r2SCAN gives Ga2At3 (I41/amd) a unit-cell volume (20 atoms) of 754.8 Å³.
PET-OMat-S (machine-learned potential) predicts that orthorhombic Ta₄Al (Fmmm, no. 69) has a unit-cell volume (20 atoms) of 355.9 Å³.
PBEsol predicts that trigonal Co₂Pt (P-3m1, no. 164) has a unit-cell volume (Z = 1) of 36.94 Å³ and a volume per atom of 12.31 Å³.
r2SCAN0 predicts that NdOCl (P4/nmm) has a unit-cell volume (6 atoms) of 110.8 Å³ and a volume per atom of 18.46 Å³.